Crystal  Symmetry  System  Method  Remark  Formation energy with the Fermi level at midgap [eV]
Hf2ON2  P1  O vacancy, site 1a at 0.52 0.99 0.7, in the growth that favours it most  r²SCAN with HSE06 band edges  further charges may be stable  1.43